dielectric-dependent PBE0 predicts that P2O5 deposited on 4H-SiC (remark: a learned potential made the glass) has a calculated band-gap energy of the gate insulator of 8.908 eV.